First-principles data

Formula	Space group	Method	Result
monoclinic SnCu$_{2}$BaS$_{2}$Se$_{2}$	C2	PET-OMAD-S (machine-learned potential)	unit cell volume (Z = 2) 385.5 Å³
monoclinic CdLi$_{4}$O$_{3}$	Cm	r²SCAN	conventional cell volume (16 atoms) 160.3 Å³
Sn3N4	R-3m	BEEF-vdW	unit cell volume (hexagonal axes) 290.4 Å³; number of formula units Z 3
monoclinic SrB$_{2}$S$_{4}$	Cc	r²SCAN	unit cell volume 1856 Å³; number of atoms in the cell 84; volume per atom 22.10 Å³
Hf4C2AsSe	P-6m2	GGA-PBEsol	unit cell volume 124.1 Å³; number of formula units Z 1
rhombohedral InLu$_{3}$O$_{6}$	R$\bar{3}$	GGA-PBEsol	unit cell volume (hexagonal axes, 60 atoms) 822.1 Å³; volume per atom 13.70 Å³
ThCr2Si2-type Ir$_{2}$YSi$_{2}$	-	r²SCAN	unit-cell volume 163.8 Å³; number of atoms in the cell 10
SnO2	P3221	GGA-PBEsol	unit cell volume 150.0 Å³; number of atoms in the cell 9
monoclinic HfAl$_{2}$N$_{2}$	C2/m	HSE06+D3(BJ)	cell volume V (10 atoms) 109.8 Å³; volume per atom 10.98 Å³
orthorhombic RuTaO$_{4}$	Cmmm	SevenNet-0 (machine-learned potential)	conventional cell volume (12 atoms) 137.5 Å³; volume per atom 11.46 Å³
orthorhombic In$_{2}$Al$_{2}$NAs$_{2}$Sb	Pmm2	GGA-PBE	cell volume 188.5 Å³; number of atoms in the cell 8
rhombohedral Ti$_{6}$PNS$_{13}$	R3	HSE06+D3	cell volume V (hexagonal axes, Z = 3) 1208 Å³
Al4NP2As	Pmm2	GFN1-xTB (tight binding)	unit-cell volume (Z = 1) 151.1 Å³
KNaZn2As2	P-3m1	GGA-PBEsol	cell volume 140.4 Å³; number of atoms in the cell 6
LiAu3	I4/mmm	PBE+D3(BJ)	unit cell volume (8 atoms) 128.5 Å³
Ni2SiO4	Fd-3m	GGA-PBEsol	unit cell volume (56 atoms) 516.1 Å³
triclinic Ir$_{12}$PtNi	P$\bar{1}$	r²SCAN	unit cell volume (Z = 1) 196.8 Å³
alpha-Pt$_{2}$Si	-	MS2	cell volume V 91.14 Å³; number of formula units Z 2
orthorhombic WTa	Cmmm	PET-OMat-S (machine-learned potential)	cell volume V (Z = 2) 68.29 Å³
monoclinic Rb$_{2}$Co(SO$_{4}$)$_{2}$·6H$_{2}$O	P2$_{1}$/c	r²SCAN+U	unit cell volume 682.0 Å³; number of atoms in the cell 62
UNi4Zn	F-43m	LDA+SOC	cell volume V 301.0 Å³; number of atoms in the cell 24; volume per atom 12.54 Å³
Hf3Zr2N4	C2/m	r²SCAN	cell volume V 235.6 Å³; number of formula units Z 2
rhombohedral TiCdO$_{3}$	R$\bar{3}$c	SevenNet-0 (machine-learned potential)	volume of the unit cell (hexagonal axes, 30 atoms) 343.9 Å³
Zr3CoGe2	Pnma	r²SCAN	unit cell volume 439.8 Å³; number of atoms in the cell 24